First-principles data

* AgPtIrO6 (space group P-31c): r2SCAN average phonon wavenumber 359 cm⁻¹, Debye characteristic temperature from the first moment of the phonon spectrum 688 K, largest phonon DOS gap 117 cm⁻¹, zero-point energy 66.7 meV/atom, cv at 298 K 0.288 J g⁻¹ K⁻¹